First-principles data

amorphous Co38Fe38B24 by DFT (r2SCAN) (remark: a learned potential made the glass; this method failed its lab check) → vibrational thermal conductivity at 300 K 0.90 W/(m K)